Calculated properties

wurtzite MgS (P63mc) was studied in PBEsol, where its shear modulus G equals 18 GPa and its Young's modulus (Y) equals 48 GPa.

Within r2SCAN+U, Cu2MnSiO4 (I-42m) is found to have a shear modulus G of 18 GPa and a Young's modulus (Y) of 51 GPa.

Within r2SCAN, Ba3V2O3S4 (P63) is found to have a shear modulus G of 20 GPa and a Young's modulus (Y) of 52 GPa.

Y10NiAl3 (P63/mmc) was studied in r2SCAN, where its shear modulus G equals 29.3 GPa, its Young's modulus (Y) equals 74.4 GPa, its Poisson's ratio ν equals 0.27, its crystallographic density Dx equals 4.44 g/cm³, its bulk modulus (K) equals 53.9 GPa and its elastic anisotropy index Aᵁ equals 0.02.